First-principles data

With r²SCAN, we obtain for Cu1 La1 Zn1 in P-6m2 an unscreened Drude plasma frequency ħω_p of 4.76 eV, a minimum principal-axis bare plasma energy ħω_p,min of 3.88 eV, an energy of the lowest plasmon mode of 12.00 eV, a −ε′/ε″ (633 nm) of 1.2, an absorptance averaged over the solar spectrum in the opaque limit of 30 % and a visible transmittance T_vis at a film thickness of 10 nm of 40 %.